Calculated properties

Task: estimate the r2SCAN result for MgZr3H8 (space group Pm-3m, #221).
Answer: magnetization M 0.00 Bohr magnetons per atom

Q: What does r2SCAN give for Pd5Cu4In (space group Cmmm, #65)?
A: The magnetization M is 0.00 Bohr magnetons per atom.

Q: What does PBE give for Na3SbTe4 (space group P-43m, #215)?
A: The magnetization M is 0.00 Bohr magnetons per atom.

Task: estimate the r2SCAN+rVV10 result for BaRuO4 (space group I41/a, #88).
Answer: magnetization M 0.00 Bohr magnetons per atom